Simulation summary

## La3Mg [Pm-3m]
MACE-MPA-0 (machine-learned potential) results
unit cell volume: 136.0 Å³
number of atoms in the cell: 4

## InBPSb [R3m]
PET-OMat-S (machine-learned potential) results
unit cell volume (hexagonal axes): 267.5 Å³
number of formula units Z: 3
volume per atom: 22.29 Å³

## Cu2In2Te3S [C2]
optPBE-vdW results
unit cell volume: 466.2 Å³
number of atoms in the cell: 16
volume per atom: 29.14 Å³

## La2MgIr3P4 [P-4m2]
r²SCAN results
unit cell volume: 177.2 Å³
number of formula units Z: 1
volume per atom: 17.72 Å³

## ordered Hg0.5Zn0.5Se [Pmc2_1]
Stillinger-Weber (force field) results
unit cell volume (8 atoms): 202.6 Å³

## BaRhCoSnSi [Imm2]
vdW-DF2 results
unit cell volume: 241.8 Å³
number of atoms in the cell: 10

## Sc5As4Te [Immm]
BEEF-vdW results
unit cell volume: 435.9 Å³
number of atoms in the cell: 20
volume per atom: 21.80 Å³

## SnPb3S8 [R-3]
OFR2 results
unit cell volume (hexagonal axes, Z = 3): 952.8 Å³